{"formula": "beta-pyrochlore CsOs2O6", "xc": "rev-vdW-DF2", "Os spin moment [μB]": 0.00}